Computed values

crystal & space group & functional & volume-normalised absorption cross-section of a small spherical particle in water over 400–700 nm [μm²/μm³] & volume-normalised absorption cross-section of a small spherical particle in water over 700–1350 nm [μm²/μm³] \\
\hline
La2Mg6Ga3 & P-62m & r²SCAN & 16 & 5.1 \\